Simulation summary

Crystal & Space group & Functional & Remark & Logarithmic derivative of the magnetic moment with respect to volume & Bulk modulus −V(∂P/∂V) [GPa] \\
\hline
Tm6CoBi2 & P-62m & r2SCAN+rVV10 & 4f moments left out & 0.68 & 66.6 \\
BaCoRhGe$_{2}$ & I-4m2 & r2SCAN & - & 20.5 & 61.4 \\
Ni$_{2}$Rh$_{3}$Ir$_{2}$ & P-1 & r2SCAN & - & 11.1 & 267 \\
AuCr4S8 & F-43m & r2SCAN & - & 0.78 & 66.1 \\